{"compound": "AuZnInSe₃", "space_group": "No. 8", "method": "SOGGA", "volume of the unit cell (Z = 2) [Å³]": 301.8}
{"compound": "Tm₂Te₃", "space_group": "No. 70", "method": "r2SCAN meta-GGA", "unit cell volume [Å³]": 2706, "number of formula units Z": 16}
{"compound": "ZnGa2SnP4", "space_group": "Pmm2", "method": "HSE06 hybrid DFT", "unit cell volume (8 atoms) [Å³]": 173.0}
{"compound": "Sb₄AlN₅", "space_group": "No. 119", "method": "PET-MAD-S 1.6 (machine-learned potential)", "conventional cell volume [Å³]": 338.1, "number of atoms in the cell": 20, "volume per atom [Å³]": 16.91}
{"compound": "CoFeO(PO₄)", "space_group": "No. 62", "method": "r²SCAN+U", "unit cell volume [Å³]": 351.0, "number of atoms in the cell": 32}
{"compound": "Pd₄NiAgSn₂", "space_group": "No. 47", "method": "SevenNet-0 (machine-learned potential)", "unit-cell volume [Å³]": 131.1, "number of atoms in the cell": 8}
{"compound": "bcc Sr", "method": "optB88-vdW", "cell volume (2 atoms) [Å³]": 103.0}
{"compound": "NaGe2H2(OH)", "space_group": "R-3m", "method": "r²SCAN+rVV10", "conventional cell volume (hexagonal axes, Z = 6) [Å³]": 617.4}
{"compound": "Mn₅Si₃O₁₂", "space_group": "No. 230", "method": "HSE06 hybrid DFT", "conventional cell volume [Å³]": 1656, "number of formula units Z": 8, "volume per atom [Å³]": 10.35}
{"compound": "MgHfPt₂Al₂", "space_group": "No. 164", "method": "r2SCAN meta-GGA", "conventional cell volume [Å³]": 99.06, "number of formula units Z": 1, "volume per atom [Å³]": 16.51}
{"compound": "Li₄WO₅", "space_group": "No. 79", "method": "HSE06 hybrid DFT", "volume of the conventional unit cell (20 atoms) [Å³]": 178.4}
{"compound": "Pt₂IrTeSe₅", "space_group": "No. 6", "method": "r2SCAN meta-GGA", "cell volume V (18 atoms) [Å³]": 417.2}
{"compound": "Sn4Te4SeS", "space_group": "P2/m", "method": "r²SCAN+rVV10", "conventional cell volume [Å³]": 292.8, "number of formula units Z": 1}
{"compound": "In₂V₂O₇", "space_group": "No. 227", "method": "r2SCAN meta-GGA", "unit cell volume [Å³]": 952.2, "number of formula units Z": 8}
{"compound": "TaAuAl", "space_group": "P4/nmm", "method": "PET-OMat-S (machine-learned potential)", "conventional cell volume [Å³]": 104.3, "number of atoms in the cell": 6}
{"compound": "Y₄Te₃Se₃S", "space_group": "No. 5", "method": "MACE-MPA-0 (machine-learned potential)", "cell volume (Z = 2) [Å³]": 655.3}
{"compound": "V₄Mo₃", "space_group": "No. 166", "method": "r2SCAN meta-GGA", "cell volume (hexagonal axes, 21 atoms) [Å³]": 298.5}
{"compound": "K₄Au₄SeS₇", "space_group": "No. 44", "method": "r2SCAN meta-GGA", "volume of the conventional unit cell [Å³]": 806.7, "number of formula units Z": 2}
{"compound": "SrAl₈", "space_group": "No. 139", "method": "r2SCAN meta-GGA", "volume of the conventional unit cell [Å³]": 344.5, "number of formula units Z": 2, "volume per atom [Å³]": 19.14}
{"compound": "TiCuZn11", "space_group": "C2/m", "method": "r2SCAN meta-GGA", "volume of the conventional unit cell [Å³]": 366.9, "number of atoms in the cell": 26}
{"compound": "GdRu3", "space_group": "Pm-3m", "method": "PBEsol+U", "cell volume V (4 atoms) [Å³]": 64.32}
{"compound": "WCo₃", "space_group": "No. 187", "method": "r2SCAN meta-GGA", "remark": "doubtful", "cell volume (Z = 1) [Å³]": 49.07}
{"compound": "KBrCl", "space_group": "No. 12", "method": "r²SCAN+rVV10", "unit cell volume [Å³]": 393.6, "number of atoms in the cell": 12}
{"compound": "AgCuGaAlS4", "space_group": "I-4", "method": "r²SCAN+rVV10", "cell volume V (Z = 2) [Å³]": 314.1, "volume per atom [Å³]": 19.63}
{"compound": "RbPbAsO₄", "space_group": "No. 62", "method": "r²SCAN+rVV10", "unit-cell volume (Z = 4) [Å³]": 471.5}
{"compound": "CoInTeO₅", "space_group": "No. 2", "method": "r²SCAN+U+rVV10", "unit cell volume [Å³]": 389.4, "number of formula units Z": 4}
{"compound": "ScNiH3", "space_group": "Cmcm", "method": "r2SCAN meta-GGA", "unit cell volume [Å³]": 156.2, "number of atoms in the cell": 20, "volume per atom [Å³]": 7.810}
{"compound": "SrN₆", "space_group": "No. 11", "method": "vdW-DF3-opt2", "unit cell volume (Z = 2) [Å³]": 196.8, "volume per atom [Å³]": 14.06}
{"compound": "Co₇Cu", "space_group": "No. 12", "method": "MACE-MPA-0 (machine-learned potential)", "unit-cell volume (Z = 2) [Å³]": 176.8}
{"compound": "Zn₄B₆O₁₂Te", "space_group": "No. 217", "method": "r2SCAN meta-GGA", "volume of the conventional unit cell [Å³]": 466.0, "number of formula units Z": 2}
{"compound": "Ti₂PtRe", "space_group": "No. 123", "method": "MACE-MPA-0 (machine-learned potential)", "volume of the conventional unit cell (Z = 1) [Å³]": 60.91}
{"compound": "CuGa2O(SeO3)3", "space_group": "Pmna", "method": "r2SCAN meta-GGA", "volume of the unit cell [Å³]": 846.1, "number of atoms in the cell": 64}